Simulation summary

At the r2SCAN level, trigonal LaF$_{3}$ in No. 165 shows a mean La on-site force constant of 206 N/m and a mean F on-site force constant of 88 N/m.